Task: estimate the HSE12s result for La3Sc3P2As3Sb [Cm].
Answer: volume of the unit cell (Z = 2) 611.8 Å³

Q: What does rVV10 give for ZrNI [P4/nmm]?
A: The volume of the unit cell (6 atoms) is 135.6 Å³.

Task: estimate the DFT (PBE) result for YAl5N6 [P3m1].
Answer: volume of the unit cell (Z = 1) 141.5 Å³

Task: estimate the r2SCAN+rVV10 result for Cs2NiBi2 [Cmcm].
Answer: volume of the unit cell (20 atoms) 760.4 Å³ and volume per atom 38.02 Å³

Task: estimate the DFT (PBEsol) result for NaGaGe [P63/mmc].
Answer: volume of the unit cell (6 atoms) 138.6 Å³

Task: estimate the DFT (PBE) result for CsRbAu2 [Cmcm].
Answer: volume of the unit cell (16 atoms) 848.0 Å³

Task: estimate the r2SCAN meta-GGA result for HfZr2AuN [P4/mmm].
Answer: volume of the unit cell (Z = 1) 86.70 Å³

Task: estimate the PET-OMAD-S (machine-learned potential) result for HfTiAg [P4/nmm].
Answer: volume of the unit cell (Z = 2) 109.0 Å³

Q: What does DFT (PBE) give for BaTiTe3 [P63/mmc]?
A: The volume of the unit cell is 325.6 Å³, the number of formula units Z is 2 and the volume per atom is 32.56 Å³.

Q: What does DFT (PBEsol) give for NiCu2 [I4/mmm]?
A: The volume of the unit cell (Z = 2) is 65.40 Å³.

Q: What does MACE-MPA-0 (machine-learned potential) give for HfGeO4 [Pmn21]?
A: The volume of the unit cell is 134.3 Å³, the number of atoms in the cell is 12 and the volume per atom is 11.19 Å³.

Q: What does HSE06 hybrid DFT give for TiO2 [P21/c]?
A: The volume of the unit cell (Z = 6) is 183.1 Å³.

Task: estimate the PET-MAD-S 1.6+D3(BJ) (machine-learned potential) result for C14H24Pb2 [C2/m].
Answer: volume of the unit cell 890.6 Å³ and number of atoms in the cell 80

Task: estimate the r2SCAN meta-GGA result for Mn2Co4AlSb [I41/amd].
Answer: volume of the unit cell (32 atoms) 393.9 Å³

Q: What does r2SCAN meta-GGA give for Y2Ga2Si2N [I4/mmm]?
A: The volume of the unit cell (Z = 2) is 256.7 Å³.

Task: estimate the r2SCAN meta-GGA result for filled skutterudite LaOs4As12.
Answer: volume of the unit cell 630.7 Å³ and number of atoms in the cell 34

Task: estimate the r2SCAN meta-GGA result for BaPbSi3O9 [P-6c2].
Answer: volume of the unit cell 406.8 Å³ and number of atoms in the cell 28

Q: What does r2SCAN+U give for NiFeReO6 [P-421m]?
A: The volume of the unit cell (18 atoms) is 189.7 Å³.

Q: What does DFT-LDA give for Ti3Mo3Ge2Si [P-62m]?
A: The volume of the unit cell is 132.7 Å³, the number of formula units Z is 1 and the volume per atom is 14.75 Å³.

Q: What does TM give for BaAg2SnS2Se2 [C2]?
A: The volume of the unit cell is 414.9 Å³, the number of atoms in the cell is 16 and the volume per atom is 25.93 Å³.

Task: estimate the HSEsol result for PdAuCu3In [P3m1].
Answer: volume of the unit cell (6 atoms) 85.75 Å³

Task: estimate the DFT (PBEsol) result for CsKY2Cd2N4 [I-42m].
Answer: volume of the unit cell 461.3 Å³ and number of formula units Z 2

Q: What does DFT (PBEsol) give for Ga4Al2N3AsP2 [R3]?
A: The volume of the unit cell (hexagonal axes, 36 atoms) is 559.8 Å³.

Q: What does r2SCAN meta-GGA give for Ba4La2AlInO2 [I4/mmm]?
A: The volume of the unit cell (20 atoms) is 606.9 Å³.